Computed values

Crystal  Space group  System  Functional  Remark  Energy of the pair relative to the two isolated defects [eV]
monoclinic Ta8VN9  No. 9  pair arrangement: intermediate  DFT (r2SCAN)  doubtful: the cell, or its vacuum, may be too small for this result  -0.063
triclinic Zn2Si33C35  No. 1  pair arrangement: intermediate  HISS  doubtful: it includes the strain energy of another functional's geometry  -0.130